Calculated properties

rubidium chlorate (RbClO₃) [R3m]; BEEF-vdW; conventional cell volume (hexagonal axes): 295.5 Å³; number of formula units Z: 3